Simulation summary

Al2 C1 Hf4 N1 in P-3m1, no. 164 was studied in DFT-PBE, where its unit cell volume (Z = 1) equals 130.2 Å³. Within MACE-MPA-0 (machine-learned potential), Al2 Cu1 Ni1 in P4/mmm, no. 123 is found to have a unit cell volume (4 atoms) of 49.91 Å³ and a volume per atom of 12.48 Å³. YCr4Cm3O12 in Pm, no. 6 was studied in r2SCAN+U, where its unit cell volume (20 atoms) equals 227.2 Å³. Within DFT-PBEsol, C1 Ge1 Sn1 Ta1 in P3m1, no. 156 is found to have a unit cell volume of 227.6 Å³ and a number of formula units Z of 3. Within DFT-PBE, Ce1 Cu1 H1 Sn1 in P-3m1, no. 164 is found to have a unit cell volume of 143.4 Å³ and a number of atoms in the cell of 8. Within DFT-r2SCAN, Se2 Si1 in C2, no. 5 is found to have a unit cell volume (24 atoms) of 789.1 Å³. Within B3LYP, In2 Ni2 O7 in Fd-3m, no. 227 is found to have a unit cell volume (Z = 8) of 900.2 Å³. Within PET-OMat-S (machine-learned potential), Al2 Co1 Pt1 in P4/mmm, no. 123 is found to have a unit cell volume (Z = 1) of 52.92 Å³ and a volume per atom of 13.23 Å³. Within DFT-r2SCAN, Cu2 O3 Zr1 in Pnna, no. 52 is found to have a unit cell volume of 287.8 Å³ and a number of formula units Z of 4. Within HSE12, Al2 Pd1 in Fm-3m, no. 225 is found to have a unit cell volume (12 atoms) of 205.0 Å³. Co1 Mo2 Ni2 Si4 in P-3m1, no. 164 was studied in DFT-r2SCAN, where its unit cell volume (Z = 1) equals 124.4 Å³. Within PET-OMat-S (machine-learned potential), CaCu2As2 in P-3m1 is found to have a unit cell volume (Z = 1) of 97.72 Å³. Ir1 Ni3 Zr4 in Pmm2, no. 25 was studied in DFT-r2SCAN, where its unit cell volume (8 atoms) equals 136.7 Å³. HgTe in F-43m was studied in rSCAN, where its unit cell volume equals 285.6 Å³ and its number of formula units Z equals 4. Fr4Tl5As in I4 was studied in DFT-r2SCAN, where its unit cell volume equals 991.4 Å³ and its number of atoms in the cell equals 20. Within DFT-r2SCAN, B1 Ba1 Rh4 in P6/mmm, no. 191 is found to have a unit cell volume (Z = 2) of 195.7 Å³ and a volume per atom of 16.31 Å³. Within PBE+U, Bi4 F6 Fe3 O6 in I-43m, no. 217 is found to have a unit cell volume of 614.1 Å³, a number of formula units Z of 2 and a volume per atom of 16.16 Å³. Within DFT-PBEsol, Mg1 Pb3 S6 Sn2 in P3m1, no. 156 is found to have a unit cell volume of 284.0 Å³ and a number of atoms in the cell of 12. C2 Ga1 Sb1 Zr4 in P-6m2, no. 187 was studied in DFT-r2SCAN, where its unit cell volume (8 atoms) equals 139.8 Å³. Cu4 Hf1 Se4 in I-42m, no. 121 was studied in DFT-r2SCAN, where its unit cell volume equals 372.1 Å³ and its number of formula units Z equals 2. Br1 Ca1 H1 in P4/nmm, no. 129 was studied in r2SCAN+rVV10, where its unit cell volume equals 115.7 Å³, its number of atoms in the cell equals 6 and its volume per atom equals 19.28 Å³. Within DFT-PBEsol, Cd1 Rh2 Sn1 in Fm-3m, no. 225 is found to have a unit cell volume (16 atoms) of 258.2 Å³ and a volume per atom of 16.14 Å³. Within r2SCAN+D3(BJ)-ATM, Al5 As2 Bi1 P2 in R3m, no. 160 is found to have a unit cell volume (hexagonal axes) of 696.8 Å³ and a number of formula units Z of 3. C4 Si3 W1 in Amm2, no. 38 was studied in DFT-r2SCAN, where its unit cell volume equals 177.9 Å³ and its number of atoms in the cell equals 16. Within WC, C3 V1 Zr2 in P-3m1, no. 164 is found to have a unit cell volume of 68.25 Å³, a number of atoms in the cell of 6 and a volume per atom of 11.38 Å³. Fe1 Pd1 in R-3m, no. 166 was studied in MACE-MPA-0 (machine-learned potential), where its unit cell volume (hexagonal axes, 6 atoms) equals 84.51 Å³ and its volume per atom equals 14.09 Å³. Al4Se3STe2 in Cm was studied in DFT-r2SCAN, where its unit cell volume equals 561.3 Å³ and its number of atoms in the cell equals 20. Within MACE-MPA-0 (machine-learned potential), Au1 Cu1 O2 in R-3m, no. 166 is found to have a unit cell volume (hexagonal axes) of 175.1 Å³ and a number of formula units Z of 3. Within MS-PBEl, Ga3 Ti1 V2 in Cmmm, no. 65 is found to have a unit cell volume (12 atoms) of 173.0 Å³. Within GFN1-xTB (tight binding), Nb10Mo in C2/m is found to have a unit cell volume of 413.4 Å³ and a number of formula units Z of 2. Within DFT-PBEsol, TlTeS in P21/c is found to have a unit cell volume of 332.5 Å³, a number of formula units Z of 4 and a volume per atom of 27.71 Å³. B1 LaN was studied in DFT-PBE, where its unit cell volume equals 149.5 Å³, its number of formula units Z equals 4 and its volume per atom equals 18.68 Å³.